At the r2SCAN meta-GGA level, hexagonal Nd3BeCrS7 [P63, No. 173] (T = 600 K) shows a lattice thermal conductivity κL in the a direction of 1.0 W m⁻¹ K⁻¹, a lattice thermal conductivity along the b axis of 1.0 W m⁻¹ K⁻¹ and a κL,c of 2.0 W m⁻¹ K⁻¹.

At the r2SCAN meta-GGA level, the (10-10) facet of hexagonal Hf6GaBi2 [P-62m, No. 189] (19.7-Å-thick slab) shows a density of states within about 0.2 eV of the Fermi energy of 0.667 states/eV per atom.

At the TASK level, tetragonal Li4OBrI [I4mm, No. 107] shows a directional harmonic mean hole mass ⟨1/mh*⟩⁻¹ of 2.402 mₑ.

At the r2SCAN+rVV10 level, Pb(111) on HfSiO4(100) (remark: this method failed a lab check: a work of adhesion's change between two substrates) shows a work of interfacial separation per unit area of 0.430 J m⁻², a work of adhesion (limited to the metal's work of cohesion) of 0.434 J m⁻² and a Young's contact angle of 93.9 degrees.

At the r2SCAN+rVV10 level, tetragonal Ta2Se8I [I422, No. 97] shows a DOS at EF with SOC of 0.08 per eV per atom.

At the DFT (PBEsol) level, rhombohedral LiLuS2 [R-3m, No. 166] shows an atomic volume of 18.7 Å³ per atom.

According to r2SCAN+rVV10, the (12-32) facet of trigonal Sn3SbTe2 [P-3m1, No. 164] has an E_surf of 0.44 J m⁻².

According to r2SCAN+rVV10, NiAl(110) on Co-ended CoSi(111) (FeSi structure) has a work of interfacial separation per unit area of 3.06 J m⁻², a work of adhesion (limited to the metal's work of cohesion) of 3.06 J m⁻², a Young's contact angle of 58 degrees and an interfacial separation of 1.53 angstrom.

According to r2SCAN meta-GGA, the (10-11) surface of Hf4Al3 [P6/mmm] has an E_vac − EF of 3.93 eV.

According to r2SCAN meta-GGA, In3NPSb [Cm] has a density of states within about 0.4 eV of the Fermi energy of 0.157 states/eV per atom and a Γ-point frequency of the computational cell's topmost phonon branch of 497.5 cm-1.

At the r2SCAN meta-GGA level, tetragonal Hf5Mn4Fe [P4/mmm, No. 123] shows a DOS at EF with SOC of 0.87 per eV per atom and an E_coh with spin-orbit coupling of 4.80 eV per atom.

At the r2SCAN+U level, NaMnGeF5 [C2/c] shows an electron occupation of the 2p subshell per fluorine atom of 5.7 and a VBM-referenced center of mass of the occupied F 2p partial DOS of -4.13 eV.

At the r2SCAN+SOC level, electrons in the conduction band of orthorhombic strontium trisulfide (SrS3) [Aea2, No. 41] shows a Seebeck coefficient α for a doping density of 1e+18/cm³ at 600 K of -682 μV/K, a Seebeck coefficient α for a doping density of 1e+19/cm³ at 600 K of -484 μV/K, a Seebeck coefficient α for a doping density of 1e+20/cm³ at 600 K of -291 μV/K and a Seebeck coefficient α for a doping density of 1e+21/cm³ at 600 K of -120 μV/K.

At the r2SCAN with HSE06 band edges level, a Br-for-S substitution in orthorhombic indium monosulfide (InS) [Pnnm, No. 58] (at the allowed chemical potentials that minimize its formation energy) (remark: further charges may be stable) shows a defect formation energy of the +1 charge state for EF at the valence band edge of -0.89 eV.

According to r2SCAN meta-GGA, Mg2Co5Ge4 [Fmmm] has a resistivity–mean free path product along the worst axis of 32.4 ×10⁻¹⁶ Ω m² and a current spin polarization of -39 %.

According to HSE06 hybrid DFT, orthorhombic CsPdAlF6 [Pnma, No. 62] has an electronic contribution to the dielectric constant of 2.30, a real part of the refractive index of 1.52, a birefringence of 0.058, an optical reflectivity at photon energies below Eg of 0.042 and an αe of 10.0 Å³ per formula unit.

According to HSE06 hybrid DFT, orthorhombic AgCrHfS4 [Imma, No. 74] has a calculated smallest direct band-gap energy Eg,dir of 1.63 eV and a calculated E_gap with SO coupling of 1.62 eV.

According to r2SCAN meta-GGA, the amorphous ZrO2/crystalline MoTiC2 interface, with 2 interfacial O atoms per nm² (remark: a learned potential made the glass; this method failed its lab check) has an effective metal work function of 3.982 eV.

According to r2SCAN meta-GGA, tetragonal Sr2PdPt4Sn3 [P-4m2, No. 115] has a principal EFG component Vzz at the Sr site of 2.58 ×10²¹ V/m², a Sr quadrupolar asymmetry parameter ηQ of 0.08, a Sr quadrupolar coupling constant CQ (absolute value) of 19.1 MHz, a highest Sr NQR frequency of 3.17 MHz, a principal EFG component Vzz at the Pd site of -2.16 ×10²¹ V/m² and a Pd quadrupolar asymmetry parameter ηQ of 0.00.

According to r2SCAN meta-GGA, orthorhombic Pd8CuGe2 [Immm, No. 71] has a volume-specific absorption cross-section σ_abs/V of a small sphere in H₂O (400–700 nm) of 18 μm²/μm³ and a volume-specific absorption cross-section σ_abs/V of a small sphere in H₂O (700–1350 nm) of 4.4 μm²/μm³.

At the r2SCAN meta-GGA level, orthorhombic Ba6PdAu2 [Pnnm, No. 58] shows a DOS at EF with SOC of 0.63 per eV per atom.

According to r2SCAN meta-GGA, Nb4CTe5 [C2/m] has a reflectance at a wavelength of 450 nm of 43 %, a reflectance at a wavelength of 550 nm of 43 %, a reflectance at a wavelength of 633 nm of 43 % and a reflectance at a wavelength of 650 nm of 43 %.

According to r2SCAN+rVV10, orthorhombic Sr5Sn2P6 [Pbam, No. 55] has an incompressibility of 50 GPa.

At the r2SCAN meta-GGA level, Y2Co2Ag [Cmmm] shows a resistivity–mean free path product along the worst axis of 35.4 ×10⁻¹⁶ Ω m².